Within r2SCAN, VSiB (Cmcm) is found to have a magnetic moment of 0.00 μB/formula unit. D022 VPt3 was studied in WC, where its magnetic moment equals 0.50 μB/formula unit.